| Formula | Space group | Method | Remark | Result |
|---|---|---|---|---|
| triclinic Ca₁₆FeSi₇O₃₂ | P1 | r2SCAN0 | the magnetic order is undecided | total spin moment 4.00 μB/formula unit |
| CaAg10Al2 | C2/m | r²SCAN | - | total spin moment 0.00 μB per formula unit |
| tetragonal YNi₄In₈ | I4/mmm | GGA-PBE | - | magnetic moment 0.00 μB/formula unit |
| cubic titanium(II) oxide | Fm3̄m | r²SCAN | - | total spin moment 0.00 μB per formula unit |